Calculated properties

CsRbCdFeH₆ [P3m1] was studied in HSE06+BSE, where its energy of the lowest optically active exciton equals 2.900 eV.